Computed values

formula	symmetry	functional	remark	result
Ho₄GaSe₃	Pm3̄m	r2SCAN+rVV10	-	plasma frequency anisotropy ωp,mid/ωp,max along the principal axes 1; solar absorption efficiency of a flat surface 51 %; visible light transmittance of a film 10 nm thick 51 %; −Re(ε)/Im(ε) at a wavelength of 633 nm 0.19; power reflection coefficient at 633 nm 44 %; polarization contrast in reflectance at 633 nm 0 points
Ni₃Cu₅	R3̄m	r2SCAN meta-GGA	-	plasma frequency anisotropy ωp,mid/ωp,max along the principal axes 1; solar absorption efficiency of a flat surface 25 %; visible light transmittance of a film 200 nm thick 0.00 %; −Re(ε)/Im(ε) at a wavelength of 555 nm 0.87; power reflection coefficient at 555 nm 68 %; polarization contrast in reflectance at 555 nm 1 points
Sc₄BiS₂	Cmcm	r2SCAN meta-GGA	-	plasma frequency anisotropy ωp,mid/ωp,max along the principal axes 0.84; solar absorption efficiency of a flat surface 50 %; visible light transmittance of a film 10 nm thick 41 %; −Re(ε)/Im(ε) at a wavelength of 633 nm 0.03; power reflection coefficient at 633 nm 48 %; polarization contrast in reflectance at 633 nm 4 points
In₂BiP	I4̄2d	r2SCAN meta-GGA	only rough, in a semimetal	plasma frequency anisotropy ωp,mid/ωp,max along the principal axes 0.58
Rh₅Ge₃	Pbam	r2SCAN meta-GGA	-	plasma frequency anisotropy ωp,mid/ωp,max along the principal axes 0.94; solar absorption efficiency of a flat surface 43 %; visible light transmittance of a film 10 nm thick 20 %; −Re(ε)/Im(ε) at a wavelength of 250 nm 0.00; power reflection coefficient at 250 nm 38 %; polarization contrast in reflectance at 250 nm 8 points
Pt₂InTe₃	P3̄m1	r2SCAN meta-GGA	-	plasma frequency anisotropy ωp,mid/ωp,max along the principal axes 1; solar absorption efficiency of a flat surface 44 %; visible light transmittance of a film 10 nm thick 21 %; −Re(ε)/Im(ε) at a wavelength of 633 nm 0.00; power reflection coefficient at 633 nm 55 %; polarization contrast in reflectance at 633 nm 13 points
Sr2AlIrO6	Fm-3m	r2SCAN meta-GGA	-	plasma frequency anisotropy ωp,mid/ωp,max along the principal axes 1; solar absorption efficiency of a flat surface 66 %; visible light transmittance of a film 200 nm thick 25 %; −Re(ε)/Im(ε) at a wavelength of 555 nm 0.00; power reflection coefficient at 555 nm 12 %